crystal; symmetry; theory; r2SCAN-calculated K_Reuss at 300 K [GPa]
perovskite gadolinium scandate; -; r²SCAN, Reuss's bound at 300 K; 168.8
Sm₂Ir₂Cu; Immm, No. 71; r²SCAN, Reuss's bound at 300 K; 121.4